Computed values

We ran HSE06 on NdPrS4Tl2 (P2/m) (remark: 4f levels left out) and found that its calculated band gap is 2.13 eV.
We ran r2SCAN+rVV10 on Cs4OCl2 (Cmmm) and found that its enthalpy of formation is -1.80 eV atom⁻¹.
We ran r2SCAN on Hf3NbFe2 (Fd-3m) and found that its magnetic moment per atom is 0.00 μB/atom.
When Cl8H2KRh (P-1) is calculated with HSE06, the largest absolute integrated magnetization in any Rh atomic sphere is 0.96 μ_B and the largest absolute integrated magnetization in any Cl atomic sphere is 0.13 μ_B.